compound  space group  method  calculated band gap [eV]
NaCuO  Cmme  HSE06  2.4